Computed values

Na5Gd4Si4O16F [I-4, tetragonal] by DFT (r2SCAN) -> unit cell volume 743.4 Å³, number of formula units Z 2, volume per atom 12.39 Å³
indium gallium antimonide (In3GaSb4) [P-43m, cubic] by DFT (LDA) -> unit cell volume 253.7 Å³, number of formula units Z 1
TaNb2Al intermetallic [P4/mmm, tetragonal] by WC -> unit cell volume (4 atoms) 68.53 Å³
Ti4CuAl3 [P3m1] by EAM (force field) -> unit-cell volume (Z = 1) 135.3 Å³
Tl3OCl [R-3, rhombohedral] by hybrid DFT (HSE06) -> unit cell volume (hexagonal axes) 873.3 Å³, number of formula units Z 6
NbRuNiAl intermetallic [I-4m2, tetragonal] by HSE03+SOC -> conventional cell volume (Z = 2) 111.1 Å³
platinum telluride (PtTe) [P63/mmc, hexagonal] by DFT-PBEsol -> unit-cell volume 85.61 Å³, number of formula units Z 2
Sn4Se3SC4N4F4 [Pm] by rev-vdW-DF2 -> volume of the conventional unit cell 404.8 Å³, number of atoms in the cell 20
magnesium titanium tin oxide (Mg4TiSnO8) [P-1, triclinic] by DFT (r2SCAN) -> cell volume V 169.6 Å³, number of formula units Z 1
CaRhAs [P213] by DFT (r2SCAN) -> unit-cell volume (12 atoms) 257.6 Å³
URuIn5 [P4/mmm] by MACE-MPA-0 (machine-learned potential) (remark: not the ground state) -> conventional cell volume 163.2 Å³, number of formula units Z 1
Na2NpGeO6 [P42/m, tetragonal] by DFT (r2SCAN) -> cell volume V (Z = 2) 275.8 Å³